Computed values

TiNa2TeO6 (space group No. 146) / HSE / magnetic moment 0.00 μB/formula unit
gallium zirconium nitride (GaZr4N4) (space group No. 160) / r²SCAN / magnetic moment 0.00 μB/formula unit
BaSr19 (space group P4/mmm) / r²SCAN / magnetic moment 3.76 μB/formula unit
Mn-Co-Pd compound MnCo2Pd (space group No. 156) / HSE (remark: another spin order may be lower) / magnetic moment 8.44 μB/formula unit
scandium titanium nitride (Sc4TiN5) (space group No. 166) / r²SCAN / magnetic moment 0.00 μB/formula unit
strontium titanium molybdenum oxide (Sr3TiMoO7) (space group No. 44) / r2SCAN+U / magnetic moment 0.00 μB/formula unit
rubidium magnesium zinc arsenide (Rb3Mg2ZnAs3) (space group No. 59) / HSE06+D3 / magnetic moment 0.00 μB/formula unit
Ti-Ir-Co compound Ti4IrCo (space group No. 123) / HISS (remark: other calculations of this phase find no net moment) / magnetic moment 0.56 μB/formula unit
Zr-Ti-Zn compound ZrTi4Zn (space group No. 123) / r²SCAN / magnetic moment 0.00 μB/formula unit
PdPS (space group No. 60) / r2SCAN+rVV10 / magnetic moment 0.00 μB/formula unit
Cu3IrO5 (space group P21/c) / r²SCAN / magnetic moment 0.00 μB/formula unit
manganese cobalt germanide (Mn2CoGe) (space group No. 123) / HSE (remark: doubtful: it relaxed to a cell whose proportions differ from the given one's by over 8%) / magnetic moment 10.27 μB/formula unit
SrBa3B8S16 (space group No. 89) / r²SCAN / magnetic moment 0.00 μB/formula unit
Co-Ni-Ir compound CoNiIr (space group No. 44) / r²SCAN / magnetic moment 3.4 μB/formula unit
K2(ClF4)(HF2) (space group P4/mbm) / HSE / magnetic moment 0.00 μB/formula unit
L-SbOF (space group Pnma) / r²SCAN / magnetic moment 0.00 μB/formula unit
chromium platinum telluride (CrPtTe4) (space group No. 10) / rev-vdW-DF2 (remark: other calculations of this phase find no net moment) / magnetic moment 2.72 μB/formula unit
Li-Ti-Al compound Li4TiAl2 (space group No. 139) / r²SCAN / magnetic moment 0.00 μB/formula unit
Ni-In-Ga compound Ni3In2Ga (space group No. 191) / r²SCAN / magnetic moment 0.00 μB/formula unit
Ti3Au2N2 (space group R-3m) / r²SCAN / magnetic moment 0.00 μB/formula unit
Hg-Zn compound HgZn3 (space group No. 194) / r²SCAN / magnetic moment 0.00 μB/formula unit
Ni-Rh-Zn compound Ni2Rh2Zn (space group No. 139) / r²SCAN (remark: the magnetic order is undecided) / magnetic moment 2.88 μB/formula unit
barium cobalt oxide (BaCoO2) (space group No. 152) / r²SCAN / magnetic moment 0.00 μB/formula unit
barium zirconium tin oxide (Ba2ZrSnO6) (space group No. 123) / HSE / magnetic moment 0.00 μB/formula unit